Simulation summary

At the DFT-r2SCAN level, tetragonal AcBeAlO₄ [I-4] shows an electron density-of-states effective mass of 0.42 m₀, an effective density of states in the conduction band at 300 K of 6.8e+18 cm^-3, an energy difference between the first and second conduction bands of 2.19 eV, a hole effective mass mh* of 1.9 m₀, a m*_DOS,h of 4.3 m₀ and an effective DOS Nv (T = 300 K) of 2.3e+20 cm^-3.
At the r2SCAN+rVV10 level, Ba2InTiSe5 [Cmc21] shows an average QTAIM atomic volume of Ba of 26.6 Å3, an average QTAIM atomic volume of In of 19.7 Å3, an average QTAIM atomic volume of Ti of 11.9 Å3 and an average QTAIM atomic volume of Se of 33.7 Å3.
At the DFT-r2SCAN level, the (101) facet of tetragonal Y₂Rh₂Au [P4/mbm] (10.1-Å-thick slab) shows a WF of 3.2 eV.
According to BEEF-vdW, cubic MgHfIrAl [F-43m] has a lowest optical-branch frequency at the BZ center (negative for an imaginary mode) of 133.1 cm⁻¹, a strong-absorption onset (α = 10 μm⁻¹) of 1.659 eV, a reflectance at 589 nm of 47.68 %, an index of refraction at 589 nm of 4.960, an extinction coefficient at 589 nm of 1.549 and an index of refraction at 193 nm of 1.449.